## Zn$_{2}$Sr$_{2}$O$_{2}$SeS [P3m1, trigonal], N replacing Se (N$_\text{Se}$)
HSE06 results
(0/-) defect level above the top of the valence band: 1.02 eV
(0/-) defect level below the bottom of the conduction band: 2.08 eV